Task: estimate the PBE0 result for Li2BaGeS4 (I-42m).
Answer: unit cell volume 359.7 Å³ and number of atoms in the cell 16

Q: What does r2SCAN meta-GGA give for YbNi2Ge2 (I4/mmm)?
A: The volume of the conventional unit cell is 158.4 Å³, the number of formula units Z is 2 and the volume per atom is 15.84 Å³.

Q: What does r2SCAN+D3(BJ) give for HfZrVS6 (P312)?
A: The volume of the unit cell is 186.4 Å³, the number of atoms in the cell is 9 and the volume per atom is 20.71 Å³.

Task: estimate the r2SCAN+rVV10 result for Mg2BeSe3 (Cmc21).
Answer: conventional cell volume 544.6 Å³, number of atoms in the cell 24 and volume per atom 22.69 Å³

Task: estimate the r2SCAN+rVV10 result for Y3BiO6 (P21).
Answer: volume of the unit cell (80 atoms) 1218 Å³

Task: estimate the SevenNet-0+D3(BJ) (machine-learned potential) result for Ba2MgSe2F2 (P-4m2).
Answer: unit-cell volume 171.9 Å³ and number of atoms in the cell 7

Task: estimate the revPBE+D3(BJ)+SOC result for AgCuN (P-6m2).
Answer: cell volume V 39.76 Å³, number of atoms in the cell 3 and volume per atom 13.25 Å³

Q: What does WC give for B2 FeCo (Pm-3m)?
A: The unit cell volume is 22.30 Å³, the number of formula units Z is 1 and the volume per atom is 11.15 Å³.